HSE06 predicts that Sr7ZnMn16F48 (space group P3) has a volume of the conventional unit cell (72 atoms) of 1082 Å³.

PBE gives W3CrCu2B (space group Fd-3m) a volume of the conventional unit cell of 1448 Å³ and a number of formula units Z of 16.

optB88-vdW predicts that zinc selenite (space group Pbca) has a volume of the conventional unit cell (Z = 8) of 542.8 Å³.

MACE-MPA-0 (machine-learned potential) gives PdIn (space group C2/m) a volume of the conventional unit cell of 386.2 Å³ and a number of formula units Z of 10.

r2SCAN predicts that LiBeBN2 (space group P3m1) has a volume of the conventional unit cell (Z = 1) of 33.40 Å³.

r2SCAN gives jadeite (NaAlSi2O6) (space group C2/c) a volume of the conventional unit cell (40 atoms) of 402.4 Å³.

r2SCAN gives FeSi16C15 (space group Cm) a volume of the conventional unit cell of 676.5 Å³, a number of atoms in the cell of 64 and a volume per atom of 10.57 Å³.

GFN1-xTB (tight binding) predicts that silicon carbide (space group Pmma) has a volume of the conventional unit cell of 46.21 Å³ and a number of formula units Z of 2.

MACE-MPA-0 (machine-learned potential) predicts that TiSnO4 (space group R-3m) has a volume of the conventional unit cell (hexagonal axes, 18 atoms) of 186.6 Å³ and a volume per atom of 10.37 Å³.

PBEsol gives Ga5NAs4 (space group I-4) a volume of the conventional unit cell of 395.5 Å³, a number of formula units Z of 2 and a volume per atom of 19.77 Å³.

EAM (force field) gives Ta6AuAg (space group Pm-3) a volume of the conventional unit cell (Z = 1) of 150.5 Å³.

PBEsol predicts that Pb2CuO4 (space group I4/mmm) has a volume of the conventional unit cell (Z = 2) of 179.7 Å³.

PET-OMAD-S (machine-learned potential) gives Nb2Si4C3Ge3 (space group P3m1) a volume of the conventional unit cell of 196.5 Å³ and a number of formula units Z of 1.

LDA predicts that Pb5S2I6 (space group C2/m) has a volume of the conventional unit cell of 865.0 Å³, a number of atoms in the cell of 26 and a volume per atom of 33.27 Å³.

PBE predicts that TiO2 (space group P3221) has a volume of the conventional unit cell (9 atoms) of 181.4 Å³.

PBE gives Li2NbAsO6 (space group R3) a volume of the conventional unit cell (hexagonal axes) of 325.2 Å³ and a number of atoms in the cell of 30.

PET-MAD-S 1.6 (machine-learned potential) predicts that Ga2AsSb (space group Ima2) has a volume of the conventional unit cell of 826.0 Å³, a number of formula units Z of 8 and a volume per atom of 25.81 Å³.

LDA predicts that NiGaSb (space group R-3m) has a volume of the conventional unit cell (hexagonal axes, Z = 6) of 311.7 Å³.

r2SCAN predicts that TiMoRuCo3 (space group R3m) has a volume of the conventional unit cell (hexagonal axes, Z = 3) of 226.9 Å³.

PBEsol gives GaP (space group P42/mnm) a volume of the conventional unit cell of 169.6 Å³ and a number of formula units Z of 4.

r2SCAN gives FeSiB (space group Cmcm) a volume of the conventional unit cell of 119.8 Å³ and a number of atoms in the cell of 12.

Stillinger-Weber (force field) gives CdZnSe2 (space group R3m) a volume of the conventional unit cell (hexagonal axes) of 301.0 Å³ and a number of formula units Z of 3.

r2SCAN predicts that Cu3Co3S8 (space group R-3m) has a volume of the conventional unit cell (hexagonal axes, 42 atoms) of 644.3 Å³ and a volume per atom of 15.34 Å³.

r2SCAN predicts that AuGa3O6 (space group P4/mbm) has a volume of the conventional unit cell (Z = 2) of 229.8 Å³.